GaN/a-Pr0.6Mg0.4O1.3 interface by dielectric-dependent PBE0 (remark: a learned potential made the glass; 4f levels left out) -> calculated gate dielectric bandgap 5.046 eV
InGaAs2/a-Hf2Y2O7 interface by dielectric-dependent PBE0 (remark: a learned potential made the glass; this method failed its lab check) -> calculated gate dielectric bandgap 6.184 eV
Si/a-Ti0.7Al0.3O1.35N0.34 interface by dielectric-dependent PBE0 (remark: a learned potential made the glass; this method failed its lab check) -> calculated gate dielectric bandgap 3.796 eV
GaN/a-Ta2Zr2O9 interface by dielectric-dependent PBE0 (remark: a learned potential made the glass) -> calculated gate dielectric bandgap 5.55 eV